Simulation summary

When Mg2CdZn2S5 in I-4m2 is calculated with r2SCAN+rVV10, the r2SCAN phonon thermal conductivity in the a direction at 300 K from Boltzmann transport theory is 10.67 W m⁻¹ K⁻¹, the BTE-calculated b-direction phonon thermal conductivity κph at 300 K in r2SCAN is 10.67 W m⁻¹ K⁻¹, the lattice thermal conductivity along the c axis at 300 K (BTE, r2SCAN) is 6.20 W m⁻¹ K⁻¹, the phonon mean free path at 50% cumulative lattice thermal conductivity at 300 K (BTE, r2SCAN) is 77.6 nm, the Tr(κL)/3 of the isotopically pure material at 300 K (BTE, r2SCAN functional) is 9.49 W m⁻¹ K⁻¹ and the four-phonon scattering fraction for heat-carrying modes at 300 K from the Boltzmann transport equation with r2SCAN is 13.0 %.
When Ag2BeSiTe4 in I-4 is calculated with r²SCAN, the r2SCAN phonon thermal conductivity in the a direction at 300 K from Boltzmann transport theory is 1.65 W m⁻¹ K⁻¹, the BTE-calculated b-direction phonon thermal conductivity κph at 300 K in r2SCAN is 1.65 W m⁻¹ K⁻¹, the lattice thermal conductivity along the c axis at 300 K (BTE, r2SCAN) is 1.39 W m⁻¹ K⁻¹, the phonon mean free path at 50% cumulative lattice thermal conductivity at 300 K (BTE, r2SCAN) is 54.9 nm, the Tr(κL)/3 of the isotopically pure material at 300 K (BTE, r2SCAN functional) is 1.58 W m⁻¹ K⁻¹ and the four-phonon scattering fraction for heat-carrying modes at 300 K from the Boltzmann transport equation with r2SCAN is 20.0 %.
When ThOS in P4/nmm is calculated with r²SCAN, the r2SCAN phonon thermal conductivity in the a direction at 300 K from Boltzmann transport theory is 11.79 W m⁻¹ K⁻¹, the BTE-calculated b-direction phonon thermal conductivity κph at 300 K in r2SCAN is 11.79 W m⁻¹ K⁻¹, the lattice thermal conductivity along the c axis at 300 K (BTE, r2SCAN) is 6.84 W m⁻¹ K⁻¹, the phonon mean free path at 50% cumulative lattice thermal conductivity at 300 K (BTE, r2SCAN) is 41.2 nm, the Tr(κL)/3 of the isotopically pure material at 300 K (BTE, r2SCAN functional) is 10.18 W m⁻¹ K⁻¹ and the four-phonon scattering fraction for heat-carrying modes at 300 K from the Boltzmann transport equation with r2SCAN is 3.9 %.
When germanium(IV) sulfate (Ge(SO₄)₂) in C2/c is calculated with r2SCAN+rVV10, the r2SCAN phonon thermal conductivity in the a direction at 300 K from Boltzmann transport theory is 2.86 W m⁻¹ K⁻¹, the BTE-calculated b-direction phonon thermal conductivity κph at 300 K in r2SCAN is 1.05 W m⁻¹ K⁻¹, the lattice thermal conductivity along the c axis at 300 K (BTE, r2SCAN) is 6.69 W m⁻¹ K⁻¹, the phonon mean free path at 50% cumulative lattice thermal conductivity at 300 K (BTE, r2SCAN) is 11.9 nm, the Tr(κL)/3 of the isotopically pure material at 300 K (BTE, r2SCAN functional) is 2.84 W m⁻¹ K⁻¹ and the four-phonon scattering fraction for heat-carrying modes at 300 K from the Boltzmann transport equation with r2SCAN is 21.5 %.